DFT results

compound, space group, functional, remark, result
YScN2, R-3m, r2SCAN, -, highest phonon frequency 620 cm-1; mean phonon frequency 331 cm-1; Debye temperature of the mean phonon frequency 634 K; widest phonon gap 0 cm-1; zero point energy 61.5 meV/atom; isochoric specific heat at 298 K 0.492 J/(g K)
LuIn2(010) surface, Cmmm, r2SCAN, "on (010), O next to Lu, H to In and Lu", barrier to splitting adsorbed H2O in r2SCAN 0.75 eV; transition-state energy for splitting H2O in r2SCAN -0.226 eV